Simulation summary

Formula  Symmetry  Method  Remark  Bulk-to-shear modulus ratio  Longitudinal acoustic velocity [km s⁻¹]  Shear-wave speed c$_s$ [km s⁻¹]  Average sound velocity [km s⁻¹]  Debye characteristic temperature [K]  κ$_{min}$ [W/mK]
Cr2NiIr2  C2/m  DFT (r2SCAN)  metallic, and in good metals electrons carry most of the heat  1.73  5.25  3.00  3.33  422  1.1
orthorhombic B6 Ho2 Ni3  Cmmm, no. 65  DFT (r2SCAN)  metallic, and in good metals electrons carry most of the heat  1.34  6.93  4.24  4.68  639  1.8
half-Heusler TiIrSn  -  DFT (r2SCAN)  metallic, and in good metals electrons carry most of the heat  3.72  4.59  2.04  2.31  255  0.66
rhombohedral Mg1 Mo1 O12 P3 Ti1  R3c, no. 161  r2SCAN+U  -  2.50  7.69  3.93  4.40  565  1.6
orthorhombic Ge1 Ru1 Se1  Pmn2$_1$, no. 31  DFT (r2SCAN)  -  1.42  5.77  3.47  3.84  442  1.1
ZrTiCu2Ge4  P4mm  DFT (r2SCAN)  metallic, and in good metals electrons carry most of the heat  1.64  5.57  3.23  3.59  427  1.1
ZnMoF5  P21/c  r2SCAN+U  -  0.96  3.15  2.08  2.27  283  0.71
tetragonal As2 Ce1 Mn1 O8  I$\bar{4}$m2, no. 119  r2SCAN+U  -  2.76  6.13  3.03  3.40  431  1.2
hexagonal Ir1 Mg4 Rh1 Si2  P$\bar{6}$m2, no. 187  DFT (r2SCAN)  metallic, and in good metals electrons carry most of the heat  1.52  6.03  3.57  3.96  461  1.1
orthorhombic AgAlO$_2$  -  DFT (r2SCAN)  -  3.81  5.50  2.42  2.74  349  1.1
trigonal Al1 Ga1 Pt4 Sc2  P$\bar{3}$m1, no. 164  DFT (r2SCAN)  metallic, and in good metals electrons carry most of the heat  3.56  4.38  1.98  2.23  258  0.70
tetragonal Ga1 Mg2 Si1 Sr1  I4mm, no. 107  DFT (r2SCAN)  metallic, and in good metals electrons carry most of the heat  1.21  5.65  3.54  3.90  407  0.87
V2WSe6  C2/m  r2SCAN+rVV10  metallic, and in good metals electrons carry most of the heat  1.53  3.28  1.94  2.15  233  0.53
Th5Pb4  P63/mcm  DFT (r2SCAN)  metallic, and in good metals electrons carry most of the heat  1.83  3.33  1.87  2.08  198  0.40
cubic Bi2 Pt3 S2  I2$_1$3, no. 199  DFT (r2SCAN)  metallic, and in good metals electrons carry most of the heat  6.74  2.91  1.02  1.16  124  0.35
Sc3IrGa3Si2  P-62m  DFT (r2SCAN)  metallic, and in good metals electrons carry most of the heat  1.51  5.89  3.49  3.87  449  1.1
Sc3Cu4Ga2  C2/m  DFT (r2SCAN)  metallic, and in good metals electrons carry most of the heat  1.96  5.33  2.94  3.27  386  0.98
cubic Co3 Mg3 Si8  F$\bar{4}$3m, no. 216  DFT (r2SCAN)  metallic, and in good metals electrons carry most of the heat  1.77  7.47  4.24  4.71  577  1.5
V3InC  Cmcm  DFT (r2SCAN)  metallic, and in good metals electrons carry most of the heat  1.74  6.14  3.50  3.89  484  1.3
cubic Cr1 Ga1 Hf1 Ru1  F$\bar{4}$3m, no. 216  DFT (r2SCAN)  -  1.80  5.24  2.96  3.30  395  1.0
cubic Ir7 Mg4 P6  Im$\bar{3}$m, no. 229  DFT (r2SCAN)  metallic, and in good metals electrons carry most of the heat  2.21  5.33  2.84  3.17  388  1.0
monoclinic Cu2 Hg1 S1 Si1 Te3  Cm, no. 8  r2SCAN+rVV10  -  2.46  3.81  1.95  2.19  222  0.50
La3NiIr2Sn3  P-62m  DFT (r2SCAN)  metallic, and in good metals electrons carry most of the heat  2.23  4.07  2.16  2.41  253  0.58
hexagonal Ge2 Rh3 Si1 Ti3  P$\bar{6}$2m, no. 189  DFT (r2SCAN)  metallic, and in good metals electrons carry most of the heat  2.43  6.22  3.21  3.59  436  1.2
tetragonal Ag1 Mn2 Se4 Sn1  I$\bar{4}$2m, no. 121  r2SCAN+rVV10  metallic, and in good metals electrons carry most of the heat  7.37  3.42  1.16  1.32  131  0.36
cubic Cu7 Sc6 Zn16  Fm$\bar{3}$m, no. 225  DFT (r2SCAN)  metallic, and in good metals electrons carry most of the heat  1.82  5.26  2.96  3.29  398  1.0
tetragonal Pd4 Ti1 Zn3  I4/mmm, no. 139  DFT (r2SCAN)  metallic, and in good metals electrons carry most of the heat  2.69  5.02  2.50  2.81  344  0.95
Ba3MnSb2O9  P-3m1  r2SCAN+U  -  1.70  6.02  3.45  3.84  474  1.2
HgCdTe2  I-42d  r2SCAN+rVV10  -  3.19  2.99  1.41  1.58  144  0.30
orthorhombic Fe1 Mo3 Nb4  Pmmm, no. 47  DFT (r2SCAN)  metallic, and in good metals electrons carry most of the heat  2.58  5.81  2.94  3.29  387  1.0
orthorhombic O7 Ta1 Y3  Cmcm, no. 63  DFT (r2SCAN)  -  1.78  6.86  3.89  4.32  545  1.5
rhombohedral Au2 Ba3  R$\bar{3}$c, no. 167  DFT (r2SCAN)  metallic, and in good metals electrons carry most of the heat  2.40  2.32  1.20  1.35  113  0.21